Simulation summary

| crystal | space group | theory | remark | result |
|---|---|---|---|---|
| PbHfO3 | R3m, #160 | PET-OMat-S (machine-learned potential) | - | volume of the conventional unit cell (hexagonal axes, 15 atoms) 219.0 Å³ |
| Nb3MoO8 | Cm | r2SCAN+U | - | volume of the conventional unit cell (Z = 2) 333.1 Å³ |
| Sn3S5Se | P3m1, #156 | PET-OMat-S+D3(BJ) (machine-learned potential) | - | volume of the conventional unit cell (Z = 1) 208.7 Å³ |
| V5P3N | P63/mcm, #193 | DFT (r2SCAN) | - | volume of the conventional unit cell 205.7 Å³; number of formula units Z 2 |
| Cu2CoAlO4 | P-3m1, #164 | DFT (r2SCAN) | - | volume of the conventional unit cell 78.88 Å³; number of formula units Z 1; volume per atom 9.860 Å³ |
| Co5AlCu | I4mm | EAM (force field) | doubtful: it relaxed to a cell whose proportions differ from the given one's by over 8% | volume of the conventional unit cell 166.8 Å³; number of atoms in the cell 14; volume per atom 11.92 Å³ |
| VMoSi4 | C2/m, #12 | r2SCAN+D3(BJ)-ATM | - | volume of the conventional unit cell 154.0 Å³; number of formula units Z 2 |
| Mg2MnWO6 | R3 | hybrid DFT (HSE06) | - | volume of the conventional unit cell (hexagonal axes, Z = 3) 326.1 Å³ |
| FeSi-type CoSi | - | GFN1-xTB (tight binding) | - | volume of the conventional unit cell (8 atoms) 91.99 Å³; volume per atom 11.50 Å³ |
| ZrMoTi2Si4 | Pm, #6 | AM05 | - | volume of the conventional unit cell 119.8 Å³; number of formula units Z 1 |
| PS2 | P21, #4 | r2SCAN+D3(BJ) | - | volume of the conventional unit cell (24 atoms) 534.1 Å³ |
| CsLiO | P63/mmc, #194 | optB88-vdW | - | volume of the conventional unit cell (Z = 2) 107.2 Å³ |